First-principles data

- Ti2TaS5 (P-3m1): r2SCAN+rVV10 volume of the conventional unit cell 1158 Å³, number of formula units Z 8
- Pt7Mn (R-3m, No. 166): DFT (r2SCAN) cell volume V (hexagonal axes) 364.1 Å³, number of atoms in the cell 24
- KCr2TiF11 (C2/m): PBE+U volume of the conventional unit cell 443.7 Å³, number of formula units Z 2
- La3Ti2N3O4 (I-4m2): PET-OMat-S (machine-learned potential) unit cell volume 324.1 Å³, number of atoms in the cell 24, volume per atom 13.50 Å³
- Zn2Mg2Ba (I4/mmm, No. 139): DFT (r2SCAN) unit cell volume 260.1 Å³, number of formula units Z 2
- GdNi2B2C (gadolinium nickel borocarbide) (I4/mmm, No. 139): DFT (r2SCAN) unit cell volume 130.6 Å³, number of atoms in the cell 12
- NaGaO2 (sodium metagallate) (I-42d, No. 122): HISS unit-cell volume 205.4 Å³, number of atoms in the cell 16
- CdCo3N (Pm-3m, No. 221): DFT (r2SCAN) conventional cell volume (5 atoms) 55.80 Å³
- stannite-type copper manganese tin sulfide: DFT (r2SCAN) unit cell volume (Z = 2) 325.1 Å³
- AgAuTi2 (I4/mmm, No. 139): DFT (r2SCAN) cell volume V 133.6 Å³, number of atoms in the cell 8
- In4NiPr (Cmcm, No. 63): r2SCAN+rVV10 cell volume V (Z = 4) 533.5 Å³
- Hg8SSe7 (P3m1, No. 156): PET-OMAD-S (machine-learned potential) volume of the conventional unit cell (16 atoms) 454.0 Å³, volume per atom 28.37 Å³